At the r²SCAN with HSE06 band edges level, aluminum incorporated on the zinc sublattice (AlZn) in MgZnO2 (space group P3m1, No. 156) (remark: further charges may be stable) shows an ε(+/0) − Ev of 3.46 eV and a donor ionization energy (+/0) of 0.08 eV.

At the HSE06 level, V on Bi's site in tetragonal zircon BiVO4 (space group I41/amd) shows an ε(2+/+) − Ev of 1.00 eV, an Ec − ε(2+/+) of 2.74 eV, an ε(+/0) − Ev of 1.65 eV, a donor ionization energy (+/0) of 2.09 eV, an acceptor ionization energy (0/-) of 2.94 eV and an Ec − ε(0/-) of 0.80 eV.

At the HSE06 level, N on O's site in LaTa3O9 (space group C2/m) (site 8j at 0.01 0.24 0.77) (remark: further charges may be stable) shows an ε(3+/2+) − Ev of 1.05 eV, an Ec − ε(3+/2+) of 2.74 eV, an ε(2+/0) − Ev of 1.53 eV, an Ec − ε(2+/0) of 2.26 eV, an acceptor ionization energy (0/-) of 1.59 eV and an Ec − ε(0/-) of 2.20 eV.

According to HSE06, Cl on O's site next to Y on Zr's site in monoclinic ZrO2 (space group P21/c) has an acceptor ionization energy (0/-) of 4.94 eV and an Ec − ε(0/-) of 0.27 eV.

At the r²SCAN with HSE06 band edges level, a zinc monovacancy (VZn) in Hg2ZnS3 (space group Cmc21, No. 36) (remark: further charges may be stable) shows an ε(4+/2+) − Ev of 0.21 eV, an Ec − ε(4+/2+) of 1.05 eV, an ε(2+/0) − Ev of 0.58 eV, an Ec − ε(2+/0) of 0.68 eV, an ε(0/2-) − Ev of 0.76 eV and an Ec − ε(0/2-) of 0.50 eV.

According to HSE06, an oxygen monovacancy (VO) in a-La0.1818Hf0.1818O0.6364 (mean over sites) (remark: this method failed its lab check; a learned potential made the glass) has an ε(2+/+) − Ev of 3.77 eV, an Ec − ε(2+/+) of 1.57 eV, an ε(+/0) − Ev of 4.09 eV, a donor ionization energy (+/0) of 1.24 eV, an acceptor ionization energy (0/-) of 4.60 eV and an Ec − ε(0/-) of 0.73 eV.

At the DD-RSH-CAM level, fluorine incorporated on the sulfur sublattice (FS) in AgCuHgGeS4 (space group I-4, No. 82) shows an ε(+/0) − Ev of 1.34 eV and a donor ionization energy (+/0) of 0.00 eV.

At the HSE06 level, a zinc monovacancy (VZn) in MgZn2Te3 (space group Cc, No. 9) (site 4a at 0.0 0.25 0.5) shows an ε(-/2-) − Ev of 0.77 eV and an Ec − ε(-/2-) of 1.82 eV.

At the r²SCAN with HSE06 band edges level, interstitial Rh in delafossite AgRhO2 (space group R-3m) shows an acceptor ionization energy (0/-) of 1.18 eV and an Ec − ε(0/-) of 0.93 eV.

At the r²SCAN+rVV10 with HSE06 band edges level, a bismuth antisite on the phosphorus site (BiP) in Ca6Bi2AsP (space group P21/c, No. 14) shows an ε(+/0) − Ev of 0.18 eV and a donor ionization energy (+/0) of 1.19 eV.

According to r²SCAN with HSE06 band edges, fluorine incorporated on the selenium sublattice (FSe) in Cu2CdSnSe2S2 (space group Fmm2, No. 42) (remark: further charges may be stable) has an ε(+/-) − Ev of 0.69 eV and an Ec − ε(+/-) of 0.17 eV.

According to HSE06, oxygen incorporated on the nitrogen sublattice (ON) in γ-tritin tetranitride has an ε(+/0) − Ev of 1.64 eV and a donor ionization energy (+/0) of 0.00 eV.

At the r²SCAN with HSE06 band edges level, a bismuth monovacancy (VBi) in Bi2W2O9 (space group Pbcn, No. 60) (remark: further charges may be stable) shows an ε(3+/2+) − Ev of 0.56 eV, an Ec − ε(3+/2+) of 3.00 eV, an ε(2+/+) − Ev of 0.90 eV, an Ec − ε(2+/+) of 2.67 eV, an ε(+/3-) − Ev of 1.29 eV and an Ec − ε(+/3-) of 2.28 eV.

According to r²SCAN+rVV10 with HSE06 band edges, hydrogen at an interstitial site (H_i) in LiBaAs (space group P-6m2, No. 187) has an ε(+/-) − Ev of 0.21 eV and an Ec − ε(+/-) of 1.01 eV.

According to HSE06, S vacancy in Cd4SeS3 (space group Pmn21) (site 4b at 0.25 0.33 0.11) (remark: further charges may be stable) has an ε(2+/0) − Ev of 1.23 eV and an Ec − ε(2+/0) of 0.81 eV.

At the HSE06 level, the zirconium-vacancy pair (ZrY–VY) in cubic yttrium(III) oxide (remark: the host may rearrange around Zr_Y–v_Y(+1)) shows an ε(+/2-) − Ev of 1.55 eV and an Ec − ε(+/2-) of 4.11 eV.

According to r²SCAN with HSE06 band edges, zinc incorporated on the gallium sublattice (ZnGa) in Ba2MgGa2P4 (space group C2/m, No. 12) has an ε(+/-) − Ev of 0.54 eV and an Ec − ε(+/-) of 0.37 eV.

At the HSE06 level, a tellurium self-interstitial (Te_i) in Cd3BeTe4 (space group P-43m, No. 215) shows an ε(2+/+) − Ev of 0.07 eV, an Ec − ε(2+/+) of 2.02 eV, an ε(+/0) − Ev of 0.34 eV, a donor ionization energy (+/0) of 1.76 eV, an ε(0/2-) − Ev of 1.70 eV and an Ec − ε(0/2-) of 0.39 eV.

At the r²SCAN with HSE06 band edges level, interstitial N in BaSi7N10 (space group Pc) shows an ε(2+/+) − Ev of 0.63 eV, an Ec − ε(2+/+) of 4.64 eV, an ε(+/0) − Ev of 1.62 eV, a donor ionization energy (+/0) of 3.65 eV, an acceptor ionization energy (0/-) of 3.06 eV and an Ec − ε(0/-) of 2.21 eV.

At the r²SCAN with HSE06 band edges level, a calcium monovacancy (VCa) in Ca4GeP4 (space group P42/nmc, No. 137) (remark: further charges may be stable) shows an ε(2+/2-) − Ev of 0.53 eV and an Ec − ε(2+/2-) of 0.28 eV.

At the r²SCAN with HSE06 band edges level, a zinc monovacancy (VZn) in Mg2CdZnO4 (space group I-42m, No. 121) (remark: further charges may be stable) shows an ε(-/2-) − Ev of 2.26 eV and an Ec − ε(-/2-) of 0.73 eV.

At the HSE06 level, Ge on Al's site in AlF3 (space group P4/nmm) (site 2c at 0.25 0.25 0.09) shows an ε(+/-) − Ev of 5.77 eV and an Ec − ε(+/-) of 4.26 eV.

According to HSE06, bromine incorporated on the oxygen site (BrO) in a-Si0.3636N0.1818O0.4545 (mean over sites) (remark: this method failed its lab check in oxides; a learned potential made the glass; HSE06 spreads holes too much in silica; the carrier often lies away from the defect) has an ε(+/0) − Ev of 2.83 eV and a donor ionization energy (+/0) of 2.62 eV.

According to HSE06, a selenium monovacancy (VSe) in Ag2In2SeS3 (space group C2, No. 5) (remark: further charges may be stable) has an ε(2+/0) − Ev of 0.38 eV and an Ec − ε(2+/0) of 0.97 eV.

At the HSE06 level, iodine incorporated on the selenium sublattice (ISe) in ternary skutterudite Rh2Ge3Se3 (site 18f at 0.02 0.19 0.33) (remark: further charges may be stable) shows an ε(+/0) − Ev of 0.93 eV and a donor ionization energy (+/0) of 0.04 eV.

At the r²SCAN with HSE06 band edges level, sulfur incorporated on the nitrogen sublattice (SN) in α-trigermanium tetranitride (site 6c at 0.0 0.68 0.04) shows an ε(+/-) − Ev of 3.10 eV.

According to r²SCAN with HSE06 band edges, Ca vacancy in Ba3Ca2Si2N6 (space group C2/c) has an ε(-/2-) − Ev of 0.93 eV and an Ec − ε(-/2-) of 1.70 eV.

According to r²SCAN+rVV10 with HSE06 band edges, erbium incorporated on the strontium sublattice (ErSr) in Ra2SrSe3 (space group P-3m1, No. 164) (remark: 4f levels left out) has an ε(+/0) − Ev of 2.92 eV and a donor ionization energy (+/0) of 0.04 eV.

At the r²SCAN with HSE06 band edges level, gadolinium incorporated on the copper sublattice (GdCu) in Cu2AlBS4 (space group I-4, No. 82) (site 2c at 0 0.5 0.25) (remark: 4f levels left out) shows an ε(+/0) − Ev of 2.23 eV, an acceptor ionization energy (0/-) of 2.81 eV and an ε(-/2-) − Ev of 2.84 eV.

According to r²SCAN+rVV10 with HSE06 band edges, nitrogen incorporated on the sulfur sublattice (NS) in Cd2ZnSe2S (space group Cmc21, No. 36) (remark: further charges may be stable) has an acceptor ionization energy (0/-) of 0.28 eV and an Ec − ε(0/-) of 1.74 eV.

At the HSE06 level, nitrogen incorporated on the oxygen sublattice (NO) in M-type yttrium orthotantalate (site 8f at 0.24 0.47 0.21) shows an ε(3+/2+) − Ev of 1.19 eV and an Ec − ε(3+/2+) of 4.52 eV.

At the DD-RSH-CAM level, a selenium monovacancy (VSe) in La3CuSiSe7 (space group P63, No. 173) (site 6c at 0.11 0.58 0.73) (remark: further charges may be stable) shows an ε(2+/0) − Ev of 1.18 eV and an Ec − ε(2+/0) of 1.30 eV.